DFT results

| compound | symmetry | case | method | result | lab value |
|---|---|---|---|---|---|
| monolayer WSe2 in contact with Pd (111) | - | - | r2SCAN+rVV10 | unrelaxed separation energy per unit area 1.166 J/m^2; vertical separation d_z at the interface 2.441 angstrom; contact work function 5.335 eV; vacuum level change (sheet-covered minus bare surface) -0.746 eV | - |
| ordered Sn0.25Ge0.75Se | #6 | - | r2SCAN+rVV10 and r2SCAN | elastic modulus c44 17.3 GPa; elastic modulus c55 19.0 GPa; elastic modulus c66 37.5 GPa; elastic modulus c15 -0.7 GPa; elastic modulus c25 0.5 GPa; elastic modulus c35 1.5 GPa | - |
| disilver chromate | #70 | - | HSE | calculated bandgap energy 1.66 eV | Ag2CrO4 (Pnma): band gap = 1.75 eV |
| K3NaAm2O6 | #15 | - | r²SCAN | average K Bader charge 0.82 e; average Na Bader charge 0.87 e; average Am Bader charge 2.22 e; average O Bader charge -1.29 e | - |
| OsSi4P4 | #1 | -1.5% uniaxial strain along [010] | PET-OMat-S+D3(BJ) (machine-learned potential) | atomic volume 16.4 Å³ per atom | - |
| ZrRuAl | #63 | - | r²SCAN | optical reflectivity R at 450 nm 48 %; optical reflectivity R at 550 nm 50 %; optical reflectivity R at 633 nm 47 %; optical reflectivity R at 650 nm 47 % | - |
| Fe3RhPd2 | #65 | - | r²SCAN | mean Bader basin volume V_Bader of Fe 10.8 Å³; mean Bader basin volume V_Bader of Rh 16.4 Å³; mean Bader basin volume V_Bader of Pd 16.4 Å³ | - |
| Ba3ZnO4 | #167 | - | r²SCAN | maximum phonon frequency 590 cm-1; frequency of the highest longitudinal optical (LO) mode at the Γ point 590 cm-1; average phonon frequency 210 cm-1; T_D derived from the average phonon frequency 402 K; maximum phonon gap 138 cm-1; ZPE 39.0 meV per atom | - |